Simulation summary

Q: What does DFT (r2SCAN) give for the strontium samarium niobium oxide Sr2SmNbO6 (P2_1/c)?
A: The electronic dielectric constant is 4.29, the ionic dielectric constant ε_ion is 30.2, the refractive index n is 2.07, the refractive index anisotropy (Δn) is 0.014, the reflectance R (hν < Eg) is 0.122 and the αe is 18.1 Å³ per formula unit.

Task: estimate the r²SCAN and r²SCAN+rVV10 result for the silver copper tantalum selenide AgCu2TaSe4 (P-42m).
Answer: electronic dielectric constant 6.22, ionic dielectric constant ε_ion 0.32, refractive index n 2.49, refractive index anisotropy (Δn) 0.121, reflectance R (hν < Eg) 0.183 and αe 29.3 Å³ per formula unit

Task: estimate the hybrid DFT (HSE06) result for CsTmZnTe3 (Cmcm).
Answer: electronic dielectric constant 5.90, refractive index n 2.43, refractive index anisotropy (Δn) 0.384, reflectance R (hν < Eg) 0.174 and αe 31.0 Å³ per formula unit

Task: estimate the hybrid DFT (HSE06) result for the strontium magnesium molybdenum nitride SrMg2MoN4 (Pmn2_1).
Answer: electronic dielectric constant 4.81, refractive index n 2.19, refractive index anisotropy (Δn) 0.038, reflectance R (hν < Eg) 0.140 and αe 15.6 Å³ per formula unit

Q: What does r²SCAN+rVV10 and HSE06 give for CrN4H10S2O8 (P-1)?
A: The electronic dielectric constant is 2.58, the ionic dielectric constant ε_ion is 3.67, the refractive index n is 1.61, the refractive index anisotropy (Δn) is 0.033, the reflectance R (hν < Eg) is 0.054 and the αe is 17.5 Å³ per formula unit.

Task: estimate the hybrid DFT (HSE06) result for BaAg2SiSe2S2 (C2).
Answer: electronic dielectric constant 5.84, refractive index n 2.42, refractive index anisotropy (Δn) 0.169, reflectance R (hν < Eg) 0.172 and αe 28.6 Å³ per formula unit

Task: estimate the r²SCAN+U and HSE06 result for the copper chromium vanadium oxide CuCrV4O12 (C2).
Answer: electronic dielectric constant 5.24, ionic dielectric constant ε_ion 4.64, refractive index n 2.29, refractive index anisotropy (Δn) 0.153, reflectance R (hν < Eg) 0.154 and αe 32.9 Å³ per formula unit

Q: What does hybrid DFT (HSE06) give for the magnesium vanadium oxide MgV2O4 (P1)?
A: The electronic dielectric constant is 4.22, the refractive index n is 2.05, the refractive index anisotropy (Δn) is 0.044, the reflectance R (hν < Eg) is 0.119 and the αe is 9.24 Å³ per formula unit.

Q: What does DFT (r2SCAN) give for the silver mercury gallium sulfide AgHg2GaS4 (I-42m)?
A: The electronic dielectric constant is 7.98, the ionic dielectric constant ε_ion is 9.64, the refractive index n is 2.83, the refractive index anisotropy (Δn) is 0.001, the reflectance R (hν < Eg) is 0.228 and the αe is 31.7 Å³ per formula unit.

Q: What does hybrid DFT (HSE06) give for the nickel cobalt fluoride NiCoF4 (Cmmm)?
A: The electronic dielectric constant is 2.43, the refractive index n is 1.56, the refractive index anisotropy (Δn) is 0.031, the reflectance R (hν < Eg) is 0.048 and the αe is 5.29 Å³ per formula unit.

Task: estimate the hybrid DFT (HSE06) result for alpha-EuB3O6.
Answer: electronic dielectric constant 3.10, refractive index n 1.76, refractive index anisotropy (Δn) 0.088, reflectance R (hν < Eg) 0.076 and αe 9.85 Å³ per formula unit

Q: What does DFT (r2SCAN) give for the copper gallium aluminum selenide Cu3GaAl2Se6 (C2)?
A: The electronic dielectric constant is 7.70, the ionic dielectric constant ε_ion is 2.05, the refractive index n is 2.77, the refractive index anisotropy (Δn) is 0.007, the reflectance R (hν < Eg) is 0.221 and the αe is 42.9 Å³ per formula unit.

Q: What does r²SCAN and HSE06 give for the copper aluminum fluoride CuAlF6 (R-3)?
A: The electronic dielectric constant is 2.74, the ionic dielectric constant ε_ion is 3.36, the refractive index n is 1.66, the refractive index anisotropy (Δn) is 0.029, the reflectance R (hν < Eg) is 0.061 and the αe is 7.45 Å³ per formula unit.

Q: What does r²SCAN and r²SCAN+rVV10 give for CrZr6I12 (R-3)?
A: The electronic dielectric constant is 6.46, the ionic dielectric constant ε_ion is 2.65, the refractive index n is 2.54, the refractive index anisotropy (Δn) is 0.109, the reflectance R (hν < Eg) is 0.189 and the αe is 99.5 Å³ per formula unit.

Task: estimate the r²SCAN+U and HSE06 result for the lutetium manganese oxide Lu2Mn2O7 (Fd-3m).
Answer: electronic dielectric constant 6.15, ionic dielectric constant ε_ion 14.0, refractive index n 2.48, refractive index anisotropy (Δn) 0.000, reflectance R (hν < Eg) 0.181 and αe 17.8 Å³ per formula unit

Task: estimate the hybrid DFT (HSE06) result for PbSb2O6-type CaSb2O6.
Answer: electronic dielectric constant 3.25, refractive index n 1.80, refractive index anisotropy (Δn) 0.177, reflectance R (hν < Eg) 0.082 and αe 12.3 Å³ per formula unit

Task: estimate the hybrid DFT (HSE06) result for RbMnF4 (P21/c).
Answer: electronic dielectric constant 2.30, refractive index n 1.52, refractive index anisotropy (Δn) 0.020, reflectance R (hν < Eg) 0.042 and αe 6.64 Å³ per formula unit

Q: What does DFT (r2SCAN) give for the magnesium palladium platinum oxide MgPdPt2O6 (Cmmm)?
A: The electronic dielectric constant is 8.58, the ionic dielectric constant ε_ion is 3.84, the refractive index n is 2.93, the refractive index anisotropy (Δn) is 0.280, the reflectance R (hν < Eg) is 0.241 and the αe is 19.0 Å³ per formula unit.

Task: estimate the DFT (r2SCAN) result for CaHf2WO8 (Cmmm).
Answer: electronic dielectric constant 4.72, ionic dielectric constant ε_ion 35.6, refractive index n 2.17, refractive index anisotropy (Δn) 0.089, reflectance R (hν < Eg) 0.136 and αe 20.0 Å³ per formula unit

Task: estimate the hybrid DFT (HSE06) result for RbGeBr3 (Pna2_1).
Answer: electronic dielectric constant 3.93, refractive index n 1.98, refractive index anisotropy (Δn) 0.047, reflectance R (hν < Eg) 0.108 and αe 20.0 Å³ per formula unit

Q: What does r²SCAN+U and HSE06 give for YFeF6 (Fm-3m) (remark: has imaginary modes)?
A: The electronic dielectric constant is 2.04, the ionic dielectric constant ε_ion is 4.53, the refractive index n is 1.43, the refractive index anisotropy (Δn) is 0.000, the reflectance R (hν < Eg) is 0.031 and the αe is 8.54 Å³ per formula unit.

Task: estimate the DFT (r2SCAN) result for WNb4Ti2Al4Li4O25 (P1).
Answer: electronic dielectric constant 4.50, lowest optical phonon frequency 47 cm-1, highest phonon frequency at Γ with the non-analytical term correction 1033 cm-1, maximum principal value of the niobium Born effective charge tensor 10.20 e and maximum refractive index n over all polarization directions 2.21

Q: What does DFT (r2SCAN) give for NaLi3N4H8 (I-4)?
A: The electronic dielectric constant is 2.48, the ionic dielectric constant ε_ion is 2.97, the refractive index n is 1.57, the refractive index anisotropy (Δn) is 0.012, the reflectance R (hν < Eg) is 0.050 and the αe is 11.3 Å³ per formula unit.

Q: What does r²SCAN and r²SCAN+rVV10 give for SrGa2Se4 (Cccm)?
A: The electronic dielectric constant is 5.82, the ionic dielectric constant ε_ion is 3.93, the refractive index n is 2.41, the refractive index anisotropy (Δn) is 0.312, the reflectance R (hν < Eg) is 0.171 and the αe is 27.3 Å³ per formula unit.

Task: estimate the r²SCAN and HSE06 result for the gadolinium niobium oxide GdNbO4 (P2/c).
Answer: electronic dielectric constant 4.38, ionic dielectric constant ε_ion 12.4, refractive index n 2.09, refractive index anisotropy (Δn) 0.092, reflectance R (hν < Eg) 0.125 and αe 9.55 Å³ per formula unit

Q: What does DFT (r2SCAN) give for the titanium tin oxide Ti3SnO8 (Immm) (remark: has imaginary modes)?
A: The electronic dielectric constant is 6.09, the refractive index n is 2.47, the refractive index anisotropy (Δn) is 0.255, the reflectance R (hν < Eg) is 0.179, the αe is 19.5 Å³ per formula unit and the wavenumber of the highest-lying longitudinal polar phonon is 798 cm-1.

Task: estimate the HSE06, on the structure from r²SCAN+U result for Cu5Na2Si4O14 (P-1).
Answer: electronic dielectric constant 3.03

Task: estimate the DFT (r2SCAN) result for the lanthanum lutetium oxide LaLuO3 (R-3c) (remark: has imaginary modes).
Answer: electronic dielectric constant 4.38, refractive index n 2.09, refractive index anisotropy (Δn) 0.125, reflectance R (hν < Eg) 0.125, αe 9.32 Å³ per formula unit and wavenumber of the highest-lying longitudinal polar phonon 613 cm-1

Task: estimate the hybrid DFT (HSE06) result for the barium strontium titanium oxide Ba3Sr5Ti8O24 (P4/mmm).
Answer: electronic dielectric constant 5.21, refractive index n 2.28, refractive index anisotropy (Δn) 0.001, reflectance R (hν < Eg) 0.153 and αe 68.2 Å³ per formula unit

Task: estimate the hybrid DFT (HSE06) result for Li4BH10N3 (I2_13).
Answer: electronic dielectric constant 2.49, refractive index n 1.58, refractive index anisotropy (Δn) 0.000, reflectance R (hν < Eg) 0.050 and αe 11.4 Å³ per formula unit

Q: What does DFT (r2SCAN) give for Li4P4O8N4H4·4H2O (P-1)?
A: The electronic dielectric constant is 2.38, the ionic dielectric constant ε_ion is 1.99, the refractive index n is 1.54, the refractive index anisotropy (Δn) is 0.025, the reflectance R (hν < Eg) is 0.046 and the αe is 25.8 Å³ per formula unit.

Q: What does hybrid DFT (HSE06) give for Bi2Ga2Al2O9 (Pbam)?
A: The electronic dielectric constant is 3.98, the refractive index n is 1.99, the refractive index anisotropy (Δn) is 0.075, the reflectance R (hν < Eg) is 0.110 and the αe is 22.1 Å³ per formula unit.